Simulation summary

Crystal  Symmetry  Method  Result
iron antimonate  Cmmm  r2SCAN+U  energy offset ΔE to the next same-spin valence band 0.00 eV
LiSrMnCl6  C2  r2SCAN+U+rVV10  energy offset ΔE to the next same-spin valence band 0.41 eV; splitting between the highest spin-up and highest spin-down valence states 0.52 eV
Cs2NaRuF6  Fm-3m  r2SCAN  energy offset ΔE to the next same-spin valence band 0.00 eV
Rb4CeTb3S8  R-3m  r2SCAN+rVV10  energy offset ΔE to the next same-spin valence band 2.01 eV; splitting between the highest spin-up and highest spin-down valence states 1.98 eV
Mn2O(PO4)  C2/c  r2SCAN+U  energy offset ΔE to the next same-spin valence band 0.25 eV
Na2NiBr4  Cmmm  r2SCAN+U+rVV10  energy offset ΔE to the next same-spin valence band 0.09 eV
MnSnGeCl6  P-31c  r2SCAN+U+rVV10  energy offset ΔE to the next same-spin valence band 0.53 eV
Ti13O22  P-1  r2SCAN+U  energy offset ΔE to the next same-spin valence band 0.01 eV